First-principles data

orthorhombic SiTe$_{2}$ in Ibam, No. 72 by r2SCAN+rVV10 => net magnetic moment 0.00 μB per formula unit
trigonal CaF$_{6}$Fe$_{2}$ in P$\bar{3}$1m, No. 162 by r²SCAN => net magnetic moment 0.00 μB per formula unit
triclinic BrIPdSe in P$\bar{1}$, No. 2 by r2SCAN+rVV10 => net magnetic moment 0.00 μB per formula unit
monoclinic F$_{2}$FeO$_{2}$Ti in C2/c, No. 15 by PBE+U => net magnetic moment 0.00 μB per formula unit
monoclinic CrNbSe$_{5}$ in P2$_{1}$/m, No. 11 by r2SCAN+rVV10 => net magnetic moment 2.86 μB per formula unit
tetragonal Ge$_{2}$PaZn in P4/mmm, No. 123 by r²SCAN => net magnetic moment 0.00 μB per formula unit
SrVO3 in Cmcm by r2SCAN+U => net magnetic moment 1.0 μB per formula unit
tetragonal MnNi$_{2}$Pt in P4/mmm, No. 123 by GGA-PBEsol => net magnetic moment 4.60 μB per formula unit
cubic ClCu$_{6}$DyO$_{8}$ in Fm$\bar{3}$m, No. 225 by r²SCAN (remark: 4f moments left out) => net magnetic moment 2.00 μB per formula unit
rhombohedral Ba$_{2}$CoSn in R3m, No. 160 by GGA-PBEsol (remark: another spin order may be lower) => net magnetic moment 0.89 μB per formula unit
CaSi(BO3)2 in R-3 by r²SCAN => net magnetic moment 0.00 μB per formula unit
MgZnTeSe in P3m1 by r2SCAN+rVV10 => net magnetic moment 0.00 μB per formula unit